Computed values

Cu$_3$Mg$_2$O$_6$Sb (space group R$\bar{3}$c, no. 167) by r2SCAN → ∂E$_g$/∂p 24.9 meV/GPa, calculated hydrostatic deformation potential of the gap (dE_g/dlnV) -3.01 eV, calculated volume deformation potential of the minimum direct band gap -3.01 eV, incompressibility K 121 GPa